{"formula": "NaHgS", "sg": "C2/m", "xc": "HSE06 hybrid DFT", "volume of the conventional unit cell (Z = 4) [Å³]": 338.7}